(210)-oriented FeB-type LaSi surface, top layer Si, then La
functional: r²SCAN
displacement of surface silicon atoms away from the middle of the slab: -0.16 Å

SrBi$_{2}$O$_{4}$ (C2/m, #12), bismuth-site tin (SnBi), Wyck. 4i, x/a = 0.42, y/b = 0, z/c = 0.73
functional: r2SCAN+rVV10 with HSE06 band edges
PL FWHM (300 K, electron capture, initial charge 0): 0.55 eV

Tl$_{3}$MnCl$_{7}$ (P4/mbm, #127)
functional: r2SCAN+U+rVV10
electric field gradient V$_{zz}$ at Mn: -1.38 ×10²¹ V/m²
EFG asymmetry parameter η at the Mn site: 0.44
Mn quadrupolar coupling magnitude: 11.0 MHz
highest NQR transition frequency for Mn: 3.20 MHz

CdI2-type GeS$_{2}$
functional: a thermal average over PBEsol's bands (fitted to HSE06's)
HSE06 conductivity effective mass of electrons: 0.393 m_0

HgNiF6 (R-3)
functional: r2SCAN+U
shortest Ni–F bond length: 1.78 Å
shortest Hg–F bond length: 2.29 Å

ZnIn3AsTe4 (P1), (2-10) surface, ending in Te over ZnIn3AsTe3, from the bulk band edges
functional: r2SCAN+rVV10
valence band maximum below the vacuum level: 5.48 eV

Mg$_{2}$Zn$_{3}$SeS$_{4}$ (I$\bar{4}$m2, #119), sulfur vacancy (VS), Wyckoff 4f, x = 0, y = 0.5, z = 0.05
functional: DD-RSH-CAM
ε(2+/0) − E$_{v}$: 2.46 eV
E$_{c}$ − ε(2+/0): 1.79 eV
ε(0/1-) − E$_{v}$: 3.81 eV
E$_{c}$ − ε(0/1-): 0.44 eV
ε(1-/2-) − E$_{v}$: 3.92 eV
E$_{c}$ − ε(1-/2-): 0.34 eV

LaHS$_{2}$ (P2$_{1}$/m, #11), uniaxial [100] strain of -1%
functional: HISS
lowest zone-centre optic mode frequency (negative when imaginary): 71.25 cm⁻¹

TmNiSb (F-43m), holes
functional: HSE06
S (600 K, doping 1e+18 cm⁻³): 197 uV/K
S (600 K, doping 1e+19 cm⁻³): 315 uV/K
S (600 K, doping 1e+20 cm⁻³): 153 uV/K
S (600 K, doping 1e+21 cm⁻³): 45 uV/K

FrCuNpSe3 (Cmcm)
functional: r2SCAN+rVV10
magnitude of the spin contribution to the neptunium magnetic moment in the presence of SOC: 2.91 Bohr magnetons

SrCaCrNbO$_{6}$ (Pc, #7)
functional: r2SCAN+U and HSE06
remark: signs depend on the cell's orientation
e31 coefficient: -0.05 C m⁻²
e32 coefficient: 0.01 C m⁻²
e33 coefficient: 0.02 C m⁻²
e35 coefficient: -0.01 C m⁻²

Ba$_{3}$Al$_{2}$F$_{12}$ (Pnnm, #58), fluorine vacancy (VF), 4g site at (0.04, 0.86, 0)
functional: r2SCAN with HSE06 band edges
PL FWHM (300 K, hole capture, initial charge 0): 0.67 eV

SrMnO$_{2}$Cl (Cmcm, #63)
functional: r2SCAN+U
average volume per atom: 18.4 A^3/atom

Zr$_{5}$Zn (Cmmm, #65)
functional: r²SCAN
electric field gradient V$_{zz}$ at Zn: 2.20 ×10²¹ V/m²
EFG asymmetry parameter η at the Zn site: 0.30
Zn quadrupolar coupling magnitude: 6.48 MHz
highest NQR transition frequency for Zn: 1.91 MHz

CoGa$_{2}$Se$_{4}$ (I$\bar{4}$, #82), at 300 kelvin
functional: r²SCAN
phonon thermal conductivity (κ$_{ph}$): 9.7 W m⁻¹ K⁻¹
lattice contribution to thermal conductivity in the isotopically pure limit: 10 W m⁻¹ K⁻¹
κ$_{lat}$ (grain size 100 nm): 4.7 W m⁻¹ K⁻¹
phononic thermal diffusivity: 6.0 mm²/s
constant-volume volumetric heat capacity ρc_v: 1.63 MJ/(m³ K)
anharmonic linewidth/frequency (heat-capacity-weighted, %): 0.60

SrTiRuO$_{6}$ (P2, #3)
functional: r²SCAN
d ln M/d ln V: 0.15
bulk modulus −V(∂P/∂V): 88.8 GPa

Hf$_{2}$Nb$_{2}$CN$_{3}$ (Pmmm, #47)
functional: GGA-PBEsol
electrical resistivity at 300 K: 22.4 μΩ-cm

hexagonal La2O3 (P-3m1), Hf on La's site next to Hf on La's site
functional: PBE0
binding energy of the complex (energy cost of separating the pair) for Hf$_{La}^{1+}$ + Hf$_{La}^{1+}$ -> (Hf$_{La}$–Hf$_{La}$)$^{2+}$: 0.20 eV

BaTe$_{3}$(101)/rhombohedral Al$_{2}$O$_{3}$(0001)
functional: r2SCAN+rVV10
work of separation W$_{sep}$: 0.921 J m-2
minimum atom–atom distance between film and substrate: 2.64 Å
interface dipole barrier: -0.331 eV

La$_{2}$Mn$_{2}$Co$_{15}$ (R$\bar{3}$m, #166)
functional: r2SCAN+DMFT at 600 K with a fixed double counting
relative change in resistivity for a tenfold reduction in the assumed scattering rate: 10 %
S²σ (paramagnetic, DMFT, T = 600 K): 0.0 μW/(cm K²)
electronic thermal conductivity κ$_{e}$ in the paramagnetic state at 600 K from DMFT: 16.1 W m⁻¹ K⁻¹

CCl$_{2}$F$_{3}$I (Cmce, #64), uniaxial [001] strain of -1.2%
functional: r2SCAN+D3(BJ)-ATM
hole conductivity effective mass (directional harmonic mean): 1.413 m_0
strain energy per atom: 0.082 meV/atom
axial stress under uniaxial loading (tensile positive): -0.096 GPa

LaO$_{2}$ (Amm2, #38)
functional: HSE06
remark: doubtful: it includes the strain energy of another functional's geometry
energy relative to the Immm phase: -2.15 meV/atom

BaPd$_{2}$Zn$_{2}$ (I4/mmm, #139)
functional: r²SCAN
remark: metallic, and in good metals electrons carry most of the heat
B/G ratio: 3.26
longitudinal wave velocity: 3.59 km/s
sound velocity v$_{T}$ (shear mode): 1.67 km/s
average acoustic velocity: 1.89 km/s
Debye temperature (Θ$_{D}$): 203 K
theoretical minimum κ$_{L}$: 0.50 W m⁻¹ K⁻¹

Cs$_{6}$TiS$_{4}$ (P6$_{3}$mc, #186)
functional: r2SCAN+rVV10
E_above_hull: 32 meV/atom
cohesive energy: 3.32 eV/atom
calculated density: 3.88 g/cc

Zr$_{2}$TiAu (P4/mmm, #123), (100) biaxial strain, ε = -1.6%
functional: HSE06
lowest zone-centre optic mode frequency (negative when imaginary): 92.53 cm⁻¹

Sr$_{3}$CaCu$_{2}$O$_{6}$ (Cm, #8)
functional: r2SCAN and HSE06
low-frequency dielectric constant: 12.3

MnSb$_{2}$O$_{6}$ (P$\bar{3}$1m, #162)
functional: r2SCAN+U
rms thermal displacement of Mn atoms parallel to c at 298 K: 0.083 Å
root mean square atomic displacement (Mn, ⊥ c, 298 K): 0.087 Å
rms thermal displacement of Sb atoms parallel to c at 298 K: 0.071 Å
root mean square atomic displacement (Sb, ⊥ c, 298 K): 0.059 Å
rms thermal displacement of O atoms parallel to c at 298 K: 0.081 Å
root mean square atomic displacement (O, ⊥ c, 298 K): 0.078 Å

RbNa$_{3}$WO$_{5}$ (C2/m, #12)
functional: r²SCAN
electric field gradient V$_{zz}$ at Rb: -2.86 ×10²¹ V/m²
EFG asymmetry parameter η at the Rb site: 0.39
Rb quadrupolar coupling magnitude: 9.24 MHz
highest NQR transition frequency for Rb: 4.74 MHz
electric field gradient V$_{zz}$ at W: -36.3 ×10²¹ V/m²
EFG asymmetry parameter η at the W site: 0.49

La$_{2}$Au$_{3}$Al$_{4}$Sn (P$\bar{4}$m2, #115)
functional: r²SCAN
average QTAIM charge of La: 1.53 e
average QTAIM charge of Au: -2.64 e
average QTAIM charge of Al: 1.48 e
average QTAIM charge of Sn: -1.07 e

K$_{3}$GdAs$_{2}$S$_{8}$ (C2/c, #15)
functional: r2SCAN+rVV10
valence band edge splitting ΔE$_{v}$ between spin channels: 0.02 eV
onset of opposite-spin states above the bottom of the conduction band: 0.00 eV

SrCa$_{2}$Te$_{3}$ (Immm, #71), calcium vacancy (VCa)
functional: r2SCAN+rVV10 with HSE06 band edges
PL FWHM (300 K, electron capture, initial charge -1): 0.31 eV

Ti$_{5}$Ga$_{11}$ (P4mm, #99)
functional: r²SCAN
density of states at the Fermi level: 0.31 per eV per atom